Task: estimate the r2SCAN result for wurtzite HgTe (P63mc).
Answer: cell volume 142.2 Å³ and number of atoms in the cell 4

Task: estimate the r2SCANh result for RhSbO₄ (I4₁md, no. 109).
Answer: unit cell volume 264.7 Å³ and number of atoms in the cell 24